Calculated properties

Calculations on InAlBAs3 (space group Cm) with r2SCAN0 yield a calculated band gap of 1.79 eV.
Calculations on BaRhPuO6 (space group P-31c) with HSE yield a calculated band gap of 1.76 eV.
Calculations on Fe2Pt (space group Cmmm) with PBEsol+DMFT yield a calculated band gap of 0.00 eV.
Calculations on Cs2CaH4 (space group I4/mmm) with revM06 yield a calculated band gap of 5.58 eV.
Calculations on NiPd2Fe (space group P4/mmm) (biaxially strained by +2% in the (001) plane, cell otherwise fixed) with HSE03 yield a calculated band gap of 0.00 eV.
With HSE, we obtain for In3AlAs2Sb2 (space group P-4m2) a calculated band gap of 0.56 eV.
With r2SCAN+rVV10, we obtain for GeB2Se5 (space group P-1) a calculated band gap of 1.74 eV.
With HSE06+D3(BJ), we obtain for TaW3S4Se4 (space group Imm2) ((010) in-plane biaxial strain of -1.6%) a calculated band gap of 0.00 eV.
With r²SCAN, we obtain for MgCo6Ge6 (space group Immm) a calculated band gap of 0.00 eV.
Calculations on lutetium oxyfluoride (LuOF) (space group R-3m) with GGA-PBEsol yield a calculated band gap of 5.00 eV.
Calculations on BaNbS3 (space group P63/mmc) with r²SCAN yield a calculated band gap of 0.00 eV.
Calculations on Ni3GeSe4 (space group I-42m) with r²SCAN yield a calculated band gap of 0.00 eV.
Calculations on EuBi2O4Cl (space group P4/mmm) with HSE yield a calculated band gap of 2.34 eV.
With HSE, we obtain for lithium nitridoborate (Li3BN2) (space group P42/mnm) a calculated band gap of 4.67 eV.
With GGA-PBEsol, we obtain for Ca2PdSn3 (space group Cm) a calculated band gap of 0.00 eV.
Calculations on Ag2PtO3 (space group Cm) with r2SCANh yield a calculated band gap of 1.55 eV.
With r²SCAN, we obtain for SrCaPd2Ga2 (space group P-3m1) (on the lattice of SrCaAu2Ga2) a calculated band gap of 0.00 eV.
With HSE, we obtain for thiogallate-type cadmium thioaluminate a calculated band gap of 3.94 eV. In experiments on it, the band gap is 4.2 eV (tetragonal, approximate).
Calculations on InSiO3 (space group P1) (no spin) with r²SCAN yield a calculated band gap of 3.26 eV.
With r²SCAN, we obtain for Mn3FeIr4 (space group Pmmm) a calculated band gap of 0.00 eV.
Calculations on SrCoGe2 (space group Cmcm) with r²SCAN yield a calculated band gap of 0.00 eV.
With HSE, we obtain for KNiBr4 (space group P-1) a calculated band gap of 0.24 eV.
Calculations on Al2SeSBr2 (space group Pm) with evGW0@r2SCAN yield a calculated band gap of 4.72 eV.
With HSE, we obtain for SbP4O12 (space group P-1) a calculated band gap of 3.59 eV.